Calculated properties

crystal	symmetry	method	remark	result
CoAgSn2	No. 164	HSE06 hybrid DFT	-	cell volume (Z = 1) 78.30 Å³
RbCu3O2	No. 164	r2SCAN meta-GGA	-	cell volume V 116.7 Å³; number of atoms in the cell 6
Na3As (sodium arsenide)	No. 194	DFT (PBE)	-	volume of the conventional unit cell (8 atoms) 205.5 Å³; volume per atom 25.68 Å³
C15 ZrV2	No. 227	BEEF-vdW	-	volume of the unit cell 399.4 Å³; number of atoms in the cell 24
Pb6Cd2S3Se5	No. 6	r2SCAN meta-GGA	-	volume of the unit cell 427.3 Å³; number of formula units Z 1
TlCu7Ge8O8N8	No. 8	r²SCANh	-	unit cell volume (Z = 2) 873.0 Å³
In3Al2As5	R3m	DFT (PBEsol)	-	cell volume (hexagonal axes, 30 atoms) 778.9 Å³
Mg3Y3PtPd2	No. 189	DFT (PBEsol)	-	volume of the unit cell 188.9 Å³; number of atoms in the cell 9; volume per atom 20.99 Å³
Nb7S12F	No. 157	r²SCAN+rVV10	-	conventional cell volume (Z = 4) 1758 Å³
RbGeSbI6	No. 149	vdW-DF2	doubtful: it relaxed to a cell whose proportions differ from the given one's by over 8%	cell volume V (Z = 1) 418.0 Å³; volume per atom 46.44 Å³
Ge4S2TeSe	No. 6	rVV10	-	unit-cell volume (8 atoms) 200.4 Å³
K3Ag3As2	No. 166	r²SCAN+rVV10	-	unit cell volume (hexagonal axes) 644.6 Å³; number of atoms in the cell 24